Computed values

| crystal | space group | theory | result |
|---|---|---|---|
| Sr3Mn2NbO9 | P-3m1 | r²SCAN+U | largest spin magnetic moment in an atom-centered sphere 2.98 μB |
| NiSbF | Pmn21 | r2SCAN meta-GGA | largest spin magnetic moment in an atom-centered sphere 1.09 μB; average spin splitting in the highest 1 eV of occupied states 0.065 eV; mean spin-splitting energy over the first 1 eV of the unoccupied bands 0.036 eV; energy of the lowest competing magnetic order relative to the lowest altermagnetic order 11 meV per magnetic atom |